First-principles data

crystal, space group, case, theory, result
KB21H18, C2, electron carriers, r²SCAN+SOC, thermoelectric power at room temperature and a carrier density of 1e+18 cm⁻³ -687 uV/K; thermoelectric power at room temperature and a carrier density of 1e+19 cm⁻³ -488 uV/K; thermoelectric power at room temperature and a carrier density of 1e+20 cm⁻³ -289 uV/K
Mg2HgS3, Fdd2, holes, HSE06+SOC, thermoelectric power at room temperature and a carrier density of 1e+18 cm⁻³ 611 uV/K; thermoelectric power at room temperature and a carrier density of 1e+19 cm⁻³ 414 uV/K; thermoelectric power at room temperature and a carrier density of 1e+20 cm⁻³ 225 uV/K; thermoelectric power at room temperature and a carrier density of 1e+21 cm⁻³ 77 uV/K